r2SCAN with HSE06 band edges run on RbIn₅S₈ (rubidium indium sulfide) [C2/m], Hᵢ, in the growth that favours it most (remark: further charges may be stable) finished: formation energy with Fermi level at valence band top (charge +1) = -0.51 eV
hybrid DFT (HSE06) run on CuZrF₆ (copper(II) hexafluorozirconate) [C2/m] finished: sizes of the largest moments within atomic spheres (Cu) = 0.85 μB